CoPd2In2 [P3m1] by PET-OMat-S (machine-learned potential) -> bulk modulus 100 GPa
AgCuF6 [P312] by r2SCAN -> bulk modulus 75 GPa
C12H22N2O2S2 [P-1] by r²SCAN+rVV10 -> bulk modulus 14 GPa
In4AsS3 [I4/mmm] by r2SCAN -> bulk modulus 69 GPa
La2SbO5F [P21/c] by r2SCAN -> bulk modulus 145 GPa
Pd3Pt4Zn [C2/m] by r2SCAN -> bulk modulus 221 GPa
La4PtTeSe2 [P2/m] by r²SCAN+rVV10 -> bulk modulus 66 GPa
CaFeSn(PO4)3 [R3c] by r²SCAN+U -> bulk modulus 133 GPa
Mn13Pd7Zn [C2] by r2SCAN -> bulk modulus 115 GPa
MgZnSnO4 [Cm] by MACE-MPA-0+D3(BJ) (machine-learned potential) -> bulk modulus 139 GPa
Ti3Cu2Ga4 [C2/m] by r2SCAN -> bulk modulus 134 GPa
MnCo [Pnma] by PBEsol -> bulk modulus 310 GPa
RhTaO4 [I41md] by r2SCAN -> bulk modulus 249 GPa
BaCr(PO4)2 [C2/m] by r²SCAN+U -> bulk modulus 74 GPa
ScCu2Zn [P4/mmm] by PBEsol -> bulk modulus 112 GPa
PdPtSn [P21/m] by r2SCAN -> bulk modulus 141 GPa
samsonite (Ag4MnSb2S6) by r2SCAN -> bulk modulus 44 GPa
Ca3AuSn2 [P4/mmm] by PBEsol -> bulk modulus 47 GPa
ScFe2Ge2 [I4/mmm] by r2SCAN -> bulk modulus 120 GPa
Ni3Ti-type ZrPt3 by r2SCAN -> bulk modulus 241 GPa
La4Ni3Ga [Pmm2] by r2SCAN -> bulk modulus 49 GPa
Ti2VAlC [P4/mmm] by r2SCAN -> bulk modulus 165 GPa
Ca2Ag5Ga2 [P4/mmm] by r2SCAN -> bulk modulus 64 GPa
Sc2HfRu3Si3 [Amm2] by r2SCAN -> bulk modulus 181 GPa